{"formula": "Ag5Ga2Sn", "sg": "Immm", "xc": "r2SCAN", "silver 4d density of states at the Fermi energy per eV per silver atom": 0.053, "gallium 4s density of states at the Fermi energy per eV per gallium atom": 0.10, "gallium 4p density of states at the Fermi energy per eV per gallium atom": 0.46, "tin 5s density of states at the Fermi energy per eV per tin atom": 0.14, "tin 5p density of states at the Fermi energy per eV per tin atom": 0.34}